Within DFT (r2SCAN), CePd6O8 [Immm] is found to have a total magnetic moment of 0.00 μB/formula unit.
Within DFT (r2SCAN), tetragonal ZrAl2Si [I4/mmm, #139] is found to have a total magnetic moment of 0.00 μB/formula unit.
tetragonal GdSH [P4/nmm, #129] was studied in WC (remark: another spin order may be lower), where its total magnetic moment equals 7.00 μB/formula unit.
cubic NaAuPb [F-43m, #216] was studied in DFT (r2SCAN), where its total magnetic moment equals 0.00 μB/formula unit.
Within r2SCAN+U, orthorhombic BaLa2MnO6 [Immm, #71] is found to have a total magnetic moment of 0.00 μB/formula unit.
Within DFT-PBE, TiTaO4 [I-4m2] is found to have a total magnetic moment of 0.8 μB/formula unit.
orthorhombic TlPb3Se4 [Cmmm, #65] was studied in r2SCAN+rVV10, where its total magnetic moment equals 0.00 μB/formula unit.
orthorhombic MgCoO2 [Pmn2_1, #31] was studied in LAK (remark: another spin order may be lower), where its total magnetic moment equals 3.0 μB/formula unit.
orthorhombic RuIr2O7 [Immm, #71] was studied in r2SCAN+rVV10 (remark: the magnetic order is undecided), where its total magnetic moment equals 0.00 μB/formula unit.
triclinic Ba2MnAlN3 [P-1, #2] was studied in DFT (r2SCAN), where its total magnetic moment equals 0.00 μB/formula unit.
Zr2ReTc3 [Cmcm] was studied in DFT (r2SCAN), where its total magnetic moment equals 0.00 μB/formula unit.
Ru3Pb2Se2 [R-3m] was studied in AM05 (remark: another spin order may be lower), where its total magnetic moment equals 0.95 μB/formula unit.